First-principles data

Interstitial He (He_i) in Ca2Pd3O8 [C2/m] was studied in r2SCAN meta-GGA (remark: in a cell of 13 atoms), where its binding energy Eb of one inserted He atom equals -0.54 eV and its V(host + one He atom) − V(host) equals 2.8 Å^3.